| Crystal | Space group | Method | Remark | Result |
|---|---|---|---|---|
| NaCaYF<sub>6</sub> (sodium calcium yttrium fluoride) | P312, No. 149 | DFT (r2SCAN) | - | cell volume V (9 atoms) 137.1 Å³ |
| MnCo<sub>3</sub> intermetallic | R-3m, No. 166 | DFT (PBEsol) | doubtful | unit cell volume (hexagonal axes) 372.0 Å³; number of formula units Z 9 |
| TiPtSi (titanium platinum silicide) | P-62m, No. 189 | DFT (r2SCAN) | - | unit cell volume (9 atoms) 133.3 Å³ |
| Ba2Ag4InGe3 | P-4m2 | PET-OMAD-S (machine-learned potential) | - | volume of the conventional unit cell (Z = 1) 230.3 Å³ |
| NbSiSb | Pnma, No. 62 | DFT (r2SCAN) | - | unit cell volume (12 atoms) 220.9 Å³; volume per atom 18.41 Å³ |
| Sr<sub>8</sub>AuSn<sub>7</sub>O<sub>24</sub> (strontium gold tin oxide) | P-1, No. 2 | r²SCANh | - | unit cell volume 526.4 Å³; number of atoms in the cell 40 |
| ZnSe<sub>2</sub> (zinc selenide) | P-42<sub>1</sub>m, No. 113 | DFT (r2SCAN) | - | unit cell volume (Z = 2) 154.2 Å³ |
| SrAg<sub>2</sub>GeS<sub>4</sub> | I222, No. 23 | DFT (r2SCAN) | - | unit cell volume (Z = 2) 361.9 Å³ |
| CaTeO<sub>3</sub> | P2<sub>1</sub>, No. 4 | DFT (r2SCAN) | - | unit-cell volume 515.4 Å³; number of atoms in the cell 30 |
| NaCl-type CsF | - | PBE+SOC | - | unit cell volume (Z = 4) 226.1 Å³; volume per atom 28.26 Å³ |
| Zn<sub>4</sub>O<sub>3</sub>Se | I-42m, No. 121 | CAM-B3LYP | - | volume of the conventional unit cell 226.3 Å³; number of formula units Z 2; volume per atom 14.14 Å³ |
| TlPd2Se3 | P-3m1 | r²SCAN+rVV10 | - | volume of the unit cell (12 atoms) 270.1 Å³ |
| Co<sub>3</sub>CuGa<sub>4</sub> intermetallic | Im-3m, No. 229 | r²SCAN+D3 | - | unit-cell volume (Z = 2) 189.1 Å³ |
| ordered Cd<sub>0.4</sub>Zn<sub>0.6</sub>S<sub>0.6</sub>Se<sub>0.4</sub> | R3m, No. 160 | DFT (LDA) | - | volume of the unit cell (hexagonal axes, 30 atoms) 667.0 Å³ |
| LiTa<sub>3</sub>O<sub>8</sub> (lithium tantalum oxide) | Cm, No. 8 | DFT (PBEsol) | - | unit cell volume (24 atoms) 319.1 Å³; volume per atom 13.30 Å³ |
| KLa2AlTa2O10 | C2/c | DFT (r2SCAN) | - | unit cell volume 880.0 Å³; number of formula units Z 4; volume per atom 13.75 Å³ |
| MoRuAl intermetallic | I4mm, No. 107 | TM | - | conventional cell volume 84.77 Å³; number of formula units Z 2 |
| TiWO<sub>2</sub>(PO<sub>4</sub>)<sub>2</sub> | Pmn2<sub>1</sub>, No. 31 | r²SCAN+U | - | unit-cell volume 388.1 Å³; number of atoms in the cell 28 |
| Pd<sub>6</sub>In<sub>2</sub>SnSb (palladium indium tin antimonide) | P-6m2, No. 187 | SevenNet-0 (machine-learned potential) | - | volume of the conventional unit cell (Z = 1) 193.6 Å³; volume per atom 19.36 Å³ |
| Cs2ZrCl6 | Fm-3m | r²SCAN+rVV10 | - | unit cell volume (Z = 4) 1097 Å³ |
| BaCa<sub>2</sub>Ga<sub>6</sub>O<sub>12</sub> (barium calcium gallium oxide) | P-6, No. 174 | hybrid DFT (HSE06) | - | cell volume 226.4 Å³; number of formula units Z 1 |
| Cs2PdTe2 | Immm | DFT (PBEsol) | - | cell volume V (Z = 2) 371.4 Å³; volume per atom 37.14 Å³ |
| In<sub>2</sub>GaP<sub>3</sub> (indium gallium phosphide) | Imm2, No. 44 | MACE-MPA-0 (machine-learned potential) | - | unit cell volume 296.8 Å³; number of atoms in the cell 12 |
| coesite (SiO2) | C2/c | BKS (force field) | - | conventional cell volume (Z = 16) 555.8 Å³; volume per atom 11.58 Å³ |
| AgCu<sub>5</sub>Sn<sub>2</sub> intermetallic | Pm, No. 6 | DFT (PBE) | - | unit cell volume (8 atoms) 124.4 Å³; volume per atom 15.55 Å³ |
| K<sub>3</sub>Ta<sub>2</sub>AsSe<sub>11</sub> | Cc, No. 9 | DFT (r2SCAN) | - | unit cell volume (Z = 4) 1964 Å³ |
| InVO<sub>4</sub> (indium vanadium oxide) | I4<sub>1</sub>/a, No. 88 | vdW-DF3-opt1 | - | conventional cell volume (24 atoms) 262.3 Å³; volume per atom 10.93 Å³ |
| Sc<sub>6</sub>O<sub>5</sub> (scandium oxide) | C2/m, No. 12 | hybrid DFT (HSE06) | - | cell volume V 264.0 Å³; number of atoms in the cell 22 |
| Al4P3As | Amm2 | PET-OMat-S (machine-learned potential) | - | unit cell volume 344.1 Å³; number of atoms in the cell 16 |
| In<sub>4</sub>AtBr<sub>3</sub> | Cmmm, No. 65 | r²SCAN+rVV10 | - | unit cell volume (16 atoms) 591.5 Å³; volume per atom 36.97 Å³ |
| tetragonal rutile SnO<sub>2</sub> | - | DFT (PBEsol) | - | unit cell volume (6 atoms) 73.06 Å³ |
| YIrAl intermetallic | Pnma, No. 62 | DFT (PBE) | - | unit cell volume 232.0 Å³; number of formula units Z 4; volume per atom 19.33 Å³ |